First-principles data

Compound	Symmetry	Theory	Result
orthorhombic VFeCoAg	Pmmm	SevenNet-l3i5 (machine-learned potential)	unit cell volume 53.04 Å³; number of atoms in the cell 4
hexagonal iron monotelluride	P6₃/mmc	GGA-PBEsol	unit cell volume (Z = 2) 73.54 Å³
orthorhombic Cs₃BiS₄	Pnma	r2SCAN+rVV10	unit cell volume (Z = 4) 1116 Å³; volume per atom 34.86 Å³
Rh (metallic rhodium)	-	SCAN	unit cell volume 54.28 Å³; number of atoms in the cell 4; volume per atom 13.57 Å³
Ta2Nb3TiC6	P3m1	r²SCAN	unit cell volume 132.4 Å³; number of atoms in the cell 12
Nb2NF7	Ima2	r2SCAN+D4	unit cell volume 586.0 Å³; number of formula units Z 4
orthorhombic MnFe₂CoB₄	Imm2	r²SCAN	unit cell volume (Z = 2) 129.1 Å³; volume per atom 8.070 Å³
orthorhombic palladium disulfide	-	r2SCAN+rVV10	unit cell volume 229.0 Å³; number of formula units Z 4; volume per atom 19.08 Å³
cubic Ne (neon)	Fm3̄m	r2SCAN+rVV10	unit cell volume (4 atoms) 65.20 Å³; volume per atom 16.30 Å³
rhombohedral ordered Ba₀.₅Ca₀.₅F	R3̄m	PET-MAD-S 1.6 (machine-learned potential)	unit cell volume (hexagonal axes) 319.5 Å³; number of atoms in the cell 12
CSi11	P3m1	GFN1-xTB (tight binding)	unit cell volume 242.1 Å³; number of formula units Z 1
hexagonal YFe₂NiZn₂	P6/mmm	GGA-PBE	unit cell volume 278.1 Å³; number of atoms in the cell 18